Simulation summary

[r²SCAN] AgZnAlO₃ (P2₁/m): unit cell volume = 819.4 Å³, number of formula units Z = 12
[r²SCAN] Ir₂HfSi (Pnma): volume of the conventional unit cell = 245.8 Å³, number of atoms in the cell = 16
[vdW-DF-C09] α-B2O3 (P3121): volume of the conventional unit cell (15 atoms) = 128.3 Å³
[MACE-MPA-0 (machine-learned potential)] BiAlO3 (Imma): volume of the unit cell (Z = 4) = 224.2 Å³, volume per atom = 11.21 Å³
[PBE] TaWTiN₃ (Cm): volume of the unit cell = 123.4 Å³, number of formula units Z = 2
[PBE] TaMo₃ (I4/mmm): unit cell volume = 130.4 Å³, number of atoms in the cell = 8, volume per atom = 16.31 Å³
[PET-OMAD-S+D3(BJ) (machine-learned potential)] CuPt-ordered InGaP₂ (R3m): volume of the conventional unit cell (hexagonal axes) = 265.2 Å³, number of formula units Z = 3, volume per atom = 22.10 Å³
[r²SCAN] TlSe-type InGaTe₂: volume of the conventional unit cell = 494.9 Å³, number of formula units Z = 4, volume per atom = 30.93 Å³
[LDA] C₈H₄I₂O₂ (C2/c): conventional cell volume (64 atoms) = 843.7 Å³, volume per atom = 13.18 Å³
[r²SCAN] YNi4Ge (Cmmm): cell volume = 164.7 Å³, number of formula units Z = 2, volume per atom = 13.72 Å³
[r²SCAN] Ti₂NbMo₃ (Amm2): unit cell volume (12 atoms) = 194.2 Å³, volume per atom = 16.18 Å³
[r²SCAN] Tm₃AsS₂ (Immm): unit cell volume = 252.0 Å³, number of atoms in the cell = 12
[PBEsol] MoCoSi (F4̄3m): volume of the conventional unit cell = 166.1 Å³, number of formula units Z = 4, volume per atom = 13.84 Å³
[LDA] L10 NiFe: unit cell volume (Z = 1) = 20.68 Å³
[r²SCAN] CaNiRh2B2 (Cmmm): unit cell volume = 147.4 Å³, number of formula units Z = 2
[PBE] PbPtS (P2₁3): cell volume V (Z = 4) = 252.2 Å³